{"formula": "MnCuGaAl", "sg": "Pmmm", "xc": "r2SCAN", "absorption cross section per particle volume (C_abs/V) for a small sphere immersed in water, 400 to 700 nm [μm²/μm³]": 17, "absorption cross section per particle volume (C_abs/V) for a small sphere immersed in water, 700 to 1350 nm [μm²/μm³]": 6.8}